{"compound": "TaWC₂", "space_group": "P4/mmm, #123", "system": "(001) in-plane biaxial strain of +1.5%", "method": "DFT-r2SCAN", "min. optical phonon freq. at Γ (imag. as negative) [cm-1]": 102.9}
{"compound": "BAlN₂", "space_group": "R3m, #160", "method": "DFT-PBEsol", "min. optical phonon freq. at Γ (imag. as negative) [cm-1]": 153.2, "orientation-averaged phonon thermal conductivity at 300 K [W/m·K]": 45.11, "lattice contribution to the thermal conductivity normal to the c axis at 300 K [W/m·K]": 50.54, "isotopically pure lattice thermal conductivity κ_pure at 300 K, averaged over x, y and z [W/m·K]": 45.88}
{"compound": "ZrRuPtSi₂", "space_group": "I4̄m2, #119", "method": "DFT-PBEsol", "min. optical phonon freq. at Γ (imag. as negative) [cm-1]": 110.0, "phonon-induced electrical resistivity parallel to the basal plane at 300 K [micro-ohm cm]": 26.30, "c-axis electron-phonon resistivity at 300 K [micro-ohm cm]": 13.07, "electron-phonon coupling strength λ": 0.401, "electron mean free path (EMFP) at 300 K [nm]": 7.067}
{"compound": "Li2PdCd", "space_group": "Fm-3m", "system": "on the lattice of Li2PdAg", "method": "DFT-PBE", "min. optical phonon freq. at Γ (imag. as negative) [cm-1]": 102.9}
{"compound": "half-Heusler TiPtSn", "method": "DFT-PBEsol", "min. optical phonon freq. at Γ (imag. as negative) [cm-1]": 184.1, "orientation-averaged phonon thermal conductivity at 300 K [W/m·K]": 18.80, "isotopically pure lattice thermal conductivity κ_pure at 300 K, averaged over x, y and z [W/m·K]": 19.35}